r2SCAN+rVV10 gives MgInBr₃(101) in Pnma, No. 62 a surface energy of 0.24 J m-2.

GFN1-xTB (tight binding) predicts that TaIr7 in Fm-3m has a softest optical mode frequency at q = 0 (negative if unstable) of 87.04 cm⁻¹.

r2SCAN gives Mg₃Au₂In in P4/mmm, No. 123 a single-crystal elastic constant C11 of 88.7 GPa, a single-crystal elastic constant C12 of 58.1 GPa, a single-crystal elastic constant C13 of 60.8 GPa, a single-crystal elastic constant C33 of 68.2 GPa, a single-crystal elastic constant C44 of 28.5 GPa and a single-crystal elastic constant C66 of 44.2 GPa.

r2SCAN+U predicts that Li₂YNpF₈ in I4̄, No. 82 has an average partial charge on lithium by Bader partitioning of 0.92 e, an average partial charge on yttrium by Bader partitioning of 2.41 e, an average partial charge on neptunium by Bader partitioning of 2.38 e and an average partial charge on fluorine by Bader partitioning of -0.83 e.